{"formula": "Ba2OF2", "sg": "No. 72", "xc": "r2SCAN meta-GGA", "E_hull [meV/atom]": 75, "crystal binding energy relative to isolated atoms [eV per atom]": 5.27, "volumetric mass density [g/cc]": 4.62}
{"formula": "V6MoIr", "sg": "Amm2", "xc": "r2SCAN meta-GGA", "V_zz at the Mo nucleus [×10²¹ V/m²]": -3.34, "molybdenum electric field gradient (EFG) asymmetry parameter": 0.19, "modulus of the molybdenum nuclear quadrupole coupling e²Qq/h [MHz]": 1.78, "highest Mo NQR frequency [MHz]": 0.530}
{"formula": "Ni3TlPbS2", "sg": "R-3m", "xc": "r2SCAN meta-GGA", "volumetric mass density [g/cc]": 8.85, "E_hull (compound itself excluded from the hull) [meV/atom]": 2, "crystal binding energy relative to isolated atoms [eV per atom]": 3.90, "density of states at the Fermi level [per eV per atom]": 0.51}
{"formula": "wurtzite LiBr", "sg": "P63mc", "case": "(10-10) surface, 3.6 Å film", "xc": "DFT (PBEsol)", "conduction band minimum below the vacuum level [eV]": 1.86}
{"formula": "CoPt2O6", "sg": "P-31m", "case": "at 300 K", "xc": "r²SCAN+U", "size of cubic forces relative to harmonic forces in per cent for classical thermal motion": 13, "percentage contribution of four-phonon processes to the scattering of heat-carrying phonons": 5, "percentage of lattice thermal conductivity from wave-like tunnelling": 1}
{"formula": "Ba4MgRe2O12", "sg": "No. 160", "xc": "r²SCAN shifted to the HSE06 gap", "refractive index at 589 nm (E ⊥ c)": 2.29, "real part of the refractive index for E ∥ c at 589 nm": 2.24}
{"formula": "Nb3Al3N", "sg": "No. 227", "xc": "r2SCAN meta-GGA", "V_zz at the Nb nucleus [×10²¹ V/m²]": -6.59, "niobium electric field gradient (EFG) asymmetry parameter": 0.67, "modulus of the niobium nuclear quadrupole coupling e²Qq/h [MHz]": 51.0, "highest Nb NQR frequency [MHz]": 8.18, "V_zz at the N nucleus [×10²¹ V/m²]": -0.11, "nitrogen electric field gradient (EFG) asymmetry parameter": 0.00}
{"formula": "Rb3AgCd2F9", "sg": "No. 164", "xc": "r2SCAN meta-GGA", "μ_0M [T]": 0.046, "Fermi-level spin polarization [%]": -100}
{"formula": "Na4Pd(PO4)2", "sg": "C2/m", "xc": "r2SCAN meta-GGA", "cell volume per atom [Å3/atom]": 12.9}
{"formula": "K2BiWO4(PO4)", "sg": "No. 73", "xc": "HSE06 hybrid DFT", "calculated VBM–CBM gap [eV]": 5.34}
{"formula": "C14H22O4", "sg": "No. 2", "xc": "r²SCAN+rVV10", "cell volume per atom [Å3/atom]": 8.4}
{"formula": "ordered BaMg0.25Zn0.75", "sg": "No. 123", "xc": "r2SCAN meta-GGA", "DOS at the Fermi level [per eV per atom]": 0.71}
{"formula": "AgGa3AsPSe2", "sg": "No. 1", "xc": "r2SCAN meta-GGA", "cell volume per atom [Å3/atom]": 23.1}
{"formula": "Ta3Co", "sg": "No. 223", "case": "Mn replacing Ta, 1 in 24", "xc": "SevenNet-0 (machine-learned potential)", "substitutional energy [eV]": -0.05}
{"formula": "HgCdO2", "sg": "C2/m", "case": "at 600 K", "xc": "r2SCAN meta-GGA", "size of cubic forces relative to harmonic forces in per cent for classical thermal motion": 27, "percentage contribution of four-phonon processes to the scattering of heat-carrying phonons": 14, "percentage of lattice thermal conductivity from wave-like tunnelling": 4}
{"formula": "MgHf2Zr3", "sg": "No. 123", "xc": "r2SCAN meta-GGA", "mean Bader atomic volume of magnesium [Å3]": 11.7, "mean Bader atomic volume of hafnium [Å3]": 23.7, "mean Bader atomic volume of zirconium [Å3]": 26.3}
{"formula": "W3Hf2Ta3C8", "sg": "No. 10", "xc": "DFT (PBEsol)", "lowest optical-branch frequency at the BZ center (negative for an imaginary mode) [cm^-1]": -99.79}
{"formula": "NaTlCaCl6", "sg": "No. 163", "xc": "r²SCAN+rVV10", "E_hull [meV/atom]": 8, "crystal binding energy relative to isolated atoms [eV per atom]": 3.33, "volumetric mass density [g/cc]": 3.32, "formation energy with SOC [eV per atom]": -1.813}
{"formula": "CsAsSe2", "sg": "No. 61", "case": "As-on-Se antisite defect, site 8c at 0.02 0.63 0.72", "xc": "r²SCAN+rVV10 with HSE06 band edges", "ZPL energy for electron capture by the 0 charge state [eV]": 0.99, "relaxation energy E_rel (electron capture, initial charge 0) [eV]": 0.33, "⟨ħω⟩ (e⁻ capture, initial q = 0) [meV]": 16, "lower limit of the Huang-Rhys parameter for electron capture at q = 0": 21.5, "classical barrier for nonradiative electron capture in the 0 charge state [eV]": 0.32, "peak emission energy E_em for electron capture at charge 0 (if radiative) [eV]": 0.65}
{"formula": "Ca2FeCo3Si2P2", "sg": "No. 5", "case": "-2.4% biaxial strain in the (001) plane", "xc": "DFT (PBEsol)", "lowest optical-branch frequency at the BZ center (negative for an imaginary mode) [cm^-1]": 175.1}
{"formula": "Ba2Pd6AgSb", "sg": "C2/m", "xc": "r2SCAN meta-GGA", "real part of the dielectric function at 633 nm": 1.4, "optical dielectric constant (imaginary part, 633 nm)": 19}
{"formula": "Ca4SiN4", "sg": "No. 14", "case": "N-on-Si antisite defect", "xc": "r²SCAN with HSE06 band edges", "no. of unpaired e⁻ (charge +1)": 0.00, "no. of unpaired e⁻ (charge 0)": 1}
{"formula": "Ca6Ni2Ag", "sg": "No. 71", "xc": "r2SCAN meta-GGA", "ρλ product along the least favorable axis [×10⁻¹⁶ Ω m²]": 28.0}
{"formula": "Cs2RbRhF6", "sg": "No. 148", "xc": "DFT (PBEsol)", "lowest optical-branch frequency at the BZ center (negative for an imaginary mode) [cm^-1]": 21.67, "one-third of the trace of the high-frequency dielectric tensor": 2.559, "n_∞ (orientational average)": 1.600, "birefringence Δn (n_e − n_o)": 0.001}
{"formula": "ordered HgS0.5Te0.5", "sg": "No. 115", "case": "+1% biaxial strain in the (001) plane", "xc": "r2SCAN meta-GGA", "lowest optical-branch frequency at the BZ center (negative for an imaginary mode) [cm^-1]": 14.84}
{"formula": "Nb5Ge3(110) (I4/mcm)/Au(111) (Fm-3m) stack", "xc": "r²SCAN+rVV10", "interface separation energy [J m⁻²]": 3.21, "d_min (film–substrate) [Å]": 2.69, "work function of Nb5Ge3 minus that of Au [eV]": -1.30}
{"formula": "BaBe(PO4)F", "sg": "Cc", "case": "at 300 K", "xc": "r2SCAN meta-GGA", "phonon frequency at which cumulative κ_lat reaches 50% of the total [cm^-1]": 58, "phonon frequency at which cumulative κ_lat reaches 90% of the total [cm^-1]": 475}
{"formula": "Rb3K4Mg8Ga8(NO)F48·H2O", "sg": "No. 1", "xc": "r2SCAN meta-GGA", "formation energy from the elements [eV per atom]": -3.09}
{"formula": "podlesnoite (BaCa2(CO3)2F2)", "case": "F-on-O antisite defect, site 16h at 0.2 0.16 0.13", "xc": "DD-RSH-CAM", "charge-state transition level (-/+) referenced to the VBM [eV]": 5.73, "charge-state transition level (-/+) under the CBM [eV]": 4.21}
{"formula": "La3Mg", "sg": "No. 139", "xc": "r2SCAN meta-GGA", "ρλ product along the least favorable axis [×10⁻¹⁶ Ω m²]": 20.5}
{"formula": "scheelite-type NH4ReO4", "xc": "r²SCAN+rVV10", "V_zz at the N nucleus [×10²¹ V/m²]": 0.048, "nitrogen electric field gradient (EFG) asymmetry parameter": 0.00, "modulus of the nitrogen nuclear quadrupole coupling e²Qq/h [MHz]": 0.024, "highest N NQR frequency [MHz]": 0.018, "V_zz at the H nucleus [×10²¹ V/m²]": 2.83, "hydrogen electric field gradient (EFG) asymmetry parameter": 0.01}
{"formula": "MgNi3PdAg4", "sg": "No. 44", "xc": "SevenNet-l3i5 (machine-learned potential)", "cell volume per atom [Å3/atom]": 15.4}